At the r²SCAN+rVV10 level, rhombohedral GeSb$_{2}$Te$_{4}$ (space group R3m, rhombohedral) shows an elastic constant (C11) of 73.3 GPa, an elastic constant (C12) of 22.9 GPa, an elastic constant (C13) of 16.7 GPa, an elastic constant (C33) of 41.0 GPa, an elastic constant (C44) of 13.5 GPa and an elastic constant (C14) of -3.2 GPa.

According to r²SCAN+rVV10 and r²SCAN, orthorhombic SiSe (space group Cmc2$_{1}$, orthorhombic) has an elastic constant (C11) of 152 GPa, an elastic constant (C12) of 17.4 GPa, an elastic constant (C13) of 3.0 GPa, an elastic constant (C22) of 27.7 GPa, an elastic constant (C23) of 6.9 GPa and an elastic constant (C33) of 102 GPa.

At the r2SCAN level, tetragonal AlRh$_{6}$V (space group P4/mmm, tetragonal) shows an elastic constant (C11) of 468 GPa, an elastic constant (C12) of 105 GPa, an elastic constant (C13) of 203 GPa, an elastic constant (C33) of 381 GPa, an elastic constant (C44) of 188 GPa and an elastic constant (C66) of 79.8 GPa.

According to r2SCAN, orthorhombic SnZnCuTi (space group Pmmm, orthorhombic) has an elastic constant (C44) of 69.6 GPa, an elastic constant (C55) of 70.9 GPa and an elastic constant (C66) of 80.3 GPa.

According to r2SCAN, cubic Rh$_{2}$Ca$_{2}$O$_{7}$ (space group Fd$\bar{3}$m, cubic) has an elastic constant (C11) of 249 GPa, an elastic constant (C12) of 119 GPa and an elastic constant (C44) of 91.9 GPa.

At the r²SCAN+rVV10 and r²SCAN level, orthorhombic GaYBa$_{2}$Te$_{5}$ (space group Cmc2$_{1}$, orthorhombic) shows an elastic constant (C11) of 72.2 GPa, an elastic constant (C12) of 18.4 GPa, an elastic constant (C13) of 26.8 GPa, an elastic constant (C22) of 43.1 GPa, an elastic constant (C23) of 24.3 GPa and an elastic constant (C33) of 45.6 GPa.

At the r2SCAN level, tetragonal GaIn$_{3}$ (space group P4/mmm, tetragonal) shows an elastic constant (C11) of 58.5 GPa, an elastic constant (C12) of 33.9 GPa, an elastic constant (C13) of 43.8 GPa, an elastic constant (C33) of 42.7 GPa, an elastic constant (C44) of 1.6 GPa and an elastic constant (C66) of 4.1 GPa.

According to r2SCAN, Zr2TiNi2Pd2As4 (space group Pm) has an elastic constant (C46) of -0.8 GPa.

According to r2SCAN, monoclinic Sr$_{2}$P$_{6}$O$_{17}$ (space group P2$_{1}$, monoclinic) has an elastic constant (C11) of 86.7 GPa, an elastic constant (C12) of 8.8 GPa, an elastic constant (C13) of 16.9 GPa, an elastic constant (C22) of 65.7 GPa, an elastic constant (C23) of 6.1 GPa and an elastic constant (C33) of 64.6 GPa.

At the r2SCAN level, cubic AlTl$_{2}$KF$_{6}$ (space group Fm$\bar{3}$m, cubic) (remark: elastically unstable) shows an elastic constant (C11) of 95.4 GPa, an elastic constant (C12) of 25.1 GPa and an elastic constant (C44) of -1.8 GPa.

According to r2SCAN, tetragonal Cu$_{3}$RuY$_{4}$ (space group P4/mmm, tetragonal) has an elastic constant (C11) of 145 GPa, an elastic constant (C12) of 52.4 GPa, an elastic constant (C13) of 54.8 GPa, an elastic constant (C33) of 131 GPa, an elastic constant (C44) of 37.8 GPa and an elastic constant (C66) of 34.4 GPa.

At the r2SCAN level, orthorhombic La$_{4}$As$_{2}$O$_{3}$S$_{6}$ (space group Iba2, orthorhombic) shows an elastic constant (C44) of 30.8 GPa, an elastic constant (C55) of 20.5 GPa and an elastic constant (C66) of 28.2 GPa.

According to r²SCAN+rVV10, LaY3Te4 (space group Cmmm) has an elastic constant (C11) of 102 GPa, an elastic constant (C12) of 15.6 GPa, an elastic constant (C13) of 82.1 GPa, an elastic constant (C22) of 169 GPa, an elastic constant (C23) of 15.6 GPa and an elastic constant (C33) of 101 GPa.

At the r2SCAN level, tetragonal Pt$_{3}$Ru (space group P4/nmm, tetragonal) shows an elastic constant (C11) of 498 GPa, an elastic constant (C12) of 153 GPa, an elastic constant (C13) of 222 GPa, an elastic constant (C33) of 389 GPa, an elastic constant (C44) of 73.0 GPa and an elastic constant (C66) of 71.4 GPa.

According to r²SCAN+U, NiRhO2 (space group R-3m) has an elastic constant (C11) of 229 GPa, an elastic constant (C12) of 82.8 GPa, an elastic constant (C13) of 128 GPa, an elastic constant (C33) of 600 GPa, an elastic constant (C44) of 68.3 GPa and an elastic constant (C14) of -7.3 GPa.

According to r2SCAN, monoclinic Sc$_{6}$Ge$_{2}$AsS$_{3}$ (space group C2/m, monoclinic) has an elastic constant (C11) of 193 GPa, an elastic constant (C12) of 40.1 GPa, an elastic constant (C13) of 36.1 GPa, an elastic constant (C22) of 160 GPa, an elastic constant (C23) of 66.2 GPa and an elastic constant (C33) of 167 GPa.

At the r²SCAN+U level, monoclinic CrSbP$_{2}$O$_{8}$ (space group P2$_{1}$/m, monoclinic) shows an elastic constant (C46) of 5.8 GPa.

According to r2SCAN, orthorhombic Al$_{5}$NiFe$_{4}$ (space group Pmmm, orthorhombic) has an elastic constant (C11) of 267 GPa, an elastic constant (C12) of 90.3 GPa, an elastic constant (C13) of 98.4 GPa, an elastic constant (C22) of 155 GPa, an elastic constant (C23) of 105 GPa and an elastic constant (C33) of 114 GPa.

At the r2SCAN level, LaRh5Sb2 (space group Immm) shows an elastic constant (C44) of 38.4 GPa, an elastic constant (C55) of 85.7 GPa and an elastic constant (C66) of 41.6 GPa.

At the r²SCAN+rVV10 level, Cd2AsCl2 (space group P21/c) shows an elastic constant (C44) of 17.5 GPa, an elastic constant (C55) of 16.5 GPa, an elastic constant (C66) of 15.5 GPa, an elastic constant (C15) of 1.2 GPa, an elastic constant (C25) of 0.3 GPa and an elastic constant (C35) of 5.0 GPa.

According to r2SCAN, LiMgPdSn-type AlCoFeTi has an elastic constant (C11) of 405 GPa, an elastic constant (C12) of 108 GPa and an elastic constant (C44) of 150 GPa.

According to r²SCAN+rVV10, tetragonal ThSbSe (space group P4/nmm, tetragonal) has an elastic constant (C11) of 126 GPa, an elastic constant (C12) of 80.1 GPa, an elastic constant (C13) of 53.1 GPa, an elastic constant (C33) of 160 GPa, an elastic constant (C44) of 39.8 GPa and an elastic constant (C66) of 61.1 GPa.

At the r²SCAN+rVV10 level, monoclinic Sn$_{3}$Bi$_{2}$S$_{6}$ (space group C2/m, monoclinic) shows an elastic constant (C46) of -0.3 GPa.

According to r2SCAN, orthorhombic AuNiF (space group Pmn2$_{1}$, orthorhombic) has an elastic constant (C44) of 61.5 GPa, an elastic constant (C55) of 21.7 GPa and an elastic constant (C66) of 28.4 GPa.

At the r2SCAN level, Al12Si (space group Im-3) shows an elastic constant (C11) of 119 GPa, an elastic constant (C12) of 59.5 GPa and an elastic constant (C44) of 31.2 GPa.

According to r²SCAN+rVV10, HgCd3Te4 (space group P-4m2) has an elastic constant (C11) of 65.0 GPa, an elastic constant (C12) of 25.9 GPa, an elastic constant (C13) of 37.6 GPa, an elastic constant (C33) of 53.1 GPa, an elastic constant (C44) of 19.5 GPa and an elastic constant (C66) of 7.8 GPa.

At the r2SCAN level, tetragonal PtRhCo (space group I4mm, tetragonal) shows an elastic constant (C11) of 438 GPa, an elastic constant (C12) of 117 GPa, an elastic constant (C13) of 183 GPa, an elastic constant (C33) of 315 GPa, an elastic constant (C44) of 136 GPa and an elastic constant (C66) of 74.7 GPa.

At the r2SCAN level, cubic Rh$_{4}$InLiO$_{8}$ (space group F$\bar{4}$3m, cubic) shows an elastic constant (C11) of 215 GPa, an elastic constant (C12) of 140 GPa and an elastic constant (C44) of 58.3 GPa.

According to r²SCAN+U, rhombohedral MnHf$_{4}$P$_{6}$O$_{24}$ (space group R$\bar{3}$, rhombohedral) has an elastic constant (C15) of -1.1 GPa.

At the r²SCAN+rVV10 and r²SCAN level, Rb2Se3 (space group Cmc21) shows an elastic constant (C44) of 8.8 GPa, an elastic constant (C55) of 12.7 GPa and an elastic constant (C66) of 11.8 GPa.

According to r2SCAN, Bi3TiTaO9 (space group P21) has an elastic constant (C46) of 0.8 GPa.

According to r2SCAN, triclinic Mo$_{2}$AgYO$_{8}$ (space group P$\bar{1}$, triclinic) has an elastic constant (C45) of -10.8 GPa, an elastic constant (C46) of 10.5 GPa and an elastic constant (C56) of 1.9 GPa.